Calculated properties

r2SCAN+rVV10 predicts that MgSb2Se4 in Cmc2_1 has an electron density of states mass of 1.1 m_e, an effective density of conduction states at 300 K of 3e+19 per cm³, a distance to the next conduction band of 0.00 eV, a hole mass of 1.0 m_e, a hole density of states mass of 1.4 m_e and an effective density of valence states at 300 K of 4.4e+19 per cm³.